Computed values

formula  symmetry  functional  remark  result
niobium tetratelluride  P4/mcc  r2SCAN  -  total magnetic moment 0.00 μB/formula unit
MnRhSb  F-43m  HSE06  -  total spin moment 3.92 μB/formula unit
O10 Pb4 V3  I4/mmm  PBEsol  another spin order may be lower  total magnetic moment per formula unit 0.66 μB
Co2 In3 Nb3  P-62m  PBEsol  another spin order may be lower  magnetic moment per formula unit 1.80 μB
beta-ferric phosphate  -  r2SCAN  not the ground state  total spin moment per formula unit 5.00 μB
Ba4 Mo6 O19  I23  r2SCAN  -  net magnetic moment 0.00 μB per formula unit
Fe1 Ge1 Ta4  P4/mcc  r2SCAN  -  net moment per formula unit 0.00 μB
Ni2 Se1  Cmcm  r2SCAN  the magnetic order is undecided  net moment per formula unit 0.00 μB